Computed values

At the PBE against the same structure level, Na₃POS₃ [R3m] (compare: structure) shows a PBE energy relative to the lower-energy structure reported in the trial of 28 meV per atom.